Simulation summary

Q: What does r2SCAN+rVV10 give for MnIn$_{2}$Se$_{2}$S$_{2}$ (space group No. 5)?
A: The C$_{46}$ is -0.3 GPa.

Task: estimate the r2SCAN result for Sr$_{2}$Al$_{2}$O$_{5}$ (space group No. 46).
Answer: C$_{11}$ 167 GPa, C$_{12}$ 119 GPa, C$_{13}$ 114 GPa, C$_{22}$ 249 GPa, C$_{23}$ 53.2 GPa and C$_{33}$ 278 GPa

Task: estimate the r2SCAN result for LiSr3Be3(BO3)3F4 (space group R3m).
Answer: C$_{11}$ 142 GPa, C$_{12}$ 60.5 GPa, C$_{13}$ 44.5 GPa, C$_{33}$ 93.8 GPa, C$_{44}$ 31.3 GPa and C$_{14}$ 12.3 GPa

Q: What does r2SCAN give for Sc$_{3}$Co$_{4}$P$_{4}$ (space group No. 71)?
A: The C$_{11}$ is 300 GPa, the C$_{12}$ is 109 GPa, the C$_{13}$ is 85.9 GPa, the C$_{22}$ is 297 GPa, the C$_{23}$ is 63.5 GPa and the C$_{33}$ is 354 GPa.

Task: estimate the r2SCAN result for Sc$_{4}$Ag$_{2}$GaAl (space group No. 166).
Answer: C$_{11}$ 154 GPa, C$_{12}$ 62.1 GPa, C$_{13}$ 46.0 GPa, C$_{33}$ 167 GPa, C$_{44}$ 35.7 GPa and C$_{14}$ -13.5 GPa

Task: estimate the r2SCAN result for BaSr$_{2}$In$_{4}$ (space group No. 71).
Answer: C$_{11}$ 27.2 GPa, C$_{12}$ 21.2 GPa, C$_{13}$ 20.9 GPa, C$_{22}$ 74.1 GPa, C$_{23}$ 16.9 GPa and C$_{33}$ 68.1 GPa

Q: What does r2SCAN and HSE06 give for Sr4Ru2O9 (space group P321)?
A: The C$_{11}$ is 170 GPa, the C$_{12}$ is 69.4 GPa, the C$_{13}$ is 63.6 GPa, the C$_{33}$ is 131 GPa, the C$_{44}$ is 50.2 GPa and the C$_{14}$ is 0.0 GPa.

Q: What does r2SCAN give for Ti$_{5}$MnCo$_{6}$ (space group No. 65)?
A: The C$_{11}$ is 293 GPa, the C$_{12}$ is 89.8 GPa, the C$_{13}$ is 107 GPa, the C$_{22}$ is 295 GPa, the C$_{23}$ is 103 GPa and the C$_{33}$ is 278 GPa.